Simulation summary

When ordered Rb0.5K0.5VCl4 (R-3) is calculated with r2SCAN+U+rVV10, the conduction-band density-of-states effective mass is 14 m_0, the effective conduction band density of states (300 K) is 1.3e+21 cm^-3, the energy offset of the next same-spin conduction band is 0.00 eV, the energy of the opposite-spin conduction band minimum above the CBM is 0.88 eV, the m_h* is 14 m_0 and the m*_DOS,h is 11 m_0.

When a-Na15.6Al14.2Si9.2Mg6.9O54.2 is calculated with r2SCAN+rVV10 (remark: a learned potential made the glass; this method failed its lab check; its conductivities tend to be low), the thermal conductivity at 300 K from Allen-Feldman theory is 0.936 W/(m·K) and the thermal diffusivity at 300 K is 0.427 mm²/s.

We ran r2SCAN, harmonic on ScMg2Sn (P4/mmm) and found that its r2SCAN wavenumber of the lowest Γ-point optical phonon (negative when imaginary) is 143 1/cm, its maximum Γ-point phonon frequency ω_max (r²SCAN, no non-analytic term correction) is 275 1/cm, its DFT (r2SCAN) frequency of the lowest-lying period-doubling lattice mode (imaginary taken as negative) is 87 1/cm, its r2SCAN most negative phonon frequency (0 if no imaginary modes) is 0 1/cm, its highest phonon frequency calculated with r2SCAN is 300 1/cm and its avg. phonon freq. (DFT, r2SCAN) is 178 1/cm.

We ran HSE on Pb3O2I2 (Pnma) and found that its ion-clamped dielectric constant is 5.64, its refractive index n is 2.37, its Δn is 0.030, its reflectivity below the band gap is 0.166 and its electronic polarisability is 28.9 Å³ per formula unit.

We ran r2SCAN+rVV10 shifted to the HSE06 gap on In3I2Cl (I4/mmm) and found that its calculated blueshift of the absorption onset from the bandgap is 0.08 eV, its E_onset (direct absorption, α = 10/μm) is 2.64 eV, its direct absorption coefficient at 589 nm is 5.8 per μm and its theoretical maximum power conversion efficiency of a 0.5 μm thick solar cell from direct absorption is 28.0 %.

We ran r²SCAN on NiInSb (F-43m) and found that its reflectance at 450 nm is 54 %, its reflectance at 550 nm is 65 %, its reflectance at 633 nm is 63 % and its reflectance at 650 nm is 60 %.

When the (001) surface of K3Os(SO2)(CN)4·H2O (P-1) (ending in H (out of NH) over H, O, 2 K, 2 N, O, 2 C, N (out of NH) and S) is calculated with r2SCAN+rVV10, the surface relaxation Δz of the outer H atoms (relative to the slab center, outward positive) is -2.11 Å.

We ran r²SCAN on the cubic barium zirconate(210) surface (BaO-terminated, with ZrO2 beneath, from the bulk band edges) and found that its surface ionisation energy is 4.54 eV.

When CuTl5 (P4/mmm) is calculated with HSE (remark: doubtful: it includes the strain energy of another functional's geometry), the formation energy from the elements is 0.10 eV per atom.

We ran r2SCAN+rVV10 on CdGa2Br2Cl2 (C2/m) and found that its V_zz at the Br nucleus is -15.9 ×10²¹ V/m², its electric field gradient asymmetry η at the bromine nucleus is 0.26, its magnitude of C_Q(Br) is 119 MHz, its highest ν_NQR(Br) is 60.1 MHz, its V_zz at the Cl nucleus is 5.45 ×10²¹ V/m² and its electric field gradient asymmetry η at the chlorine nucleus is 0.24.

When strontium thiogallate (SrGa2S4) (Fddd) is calculated with LDA, the ion-clamped dielectric constant is 5.72.

When Cu on Te's site in Cu10Te4S13 (Cm) (site 2a at 0.21 0 0.53, in the growth that favours it most) is calculated with r2SCAN with HSE06 band edges, the E_f(q = -2, E_F = E_VBM) is 3.01 eV and the E_f(q = -3, E_F = E_VBM) is 4.61 eV.

When Hf2AlGe3 (Amm2) is calculated with r²SCAN, the ρλ figure of merit along the worst transport axis is 33.8 ×10⁻¹⁶ Ω m².

When K2Cu4Am4S9 (C2/m) is calculated with r²SCAN, the Cu 3d partial density of states at the Fermi level per eV per Cu atom is 0.18, the Am 6d partial density of states at the Fermi level per eV per Am atom is 0.061, the Am 5f partial density of states at the Fermi level per eV per Am atom is 1.34 and the S 3p partial density of states at the Fermi level per eV per S atom is 0.23.

When LaN2 (C2/c) is calculated with r²SCAN, the L* (CIELAB colour) is 65, the CIE 1976 a* coordinate is 12, the CIE 1976 b* coordinate is 17 and the CIE 1976 a,b chroma is 21.

When Cs3F2Br (P-3m1) (-3% biaxial strain in the (10-10) plane) is calculated with HSE, the calculated electronic band gap is 5.53 eV.